| Formula | Space group | Theory | Computed minimum direct energy gap [eV] |
|---|---|---|---|
| Ce2PoO2 | I4/mmm | HSE06 | 2.45 |